[r2SCAN] W2MoCr (Fm-3m): lowest optical phonon frequency at Γ (imaginary shown as negative) = 167.8 cm-1, average linear CTE at 300 K = 4.968 ppm/°C, overall Grueneisen parameter (T = 300 K) = 1.681, CP(T = 300 K) = 93.88 J/(mol K), entropy at 298.15 K = 114.96 J/(mol K)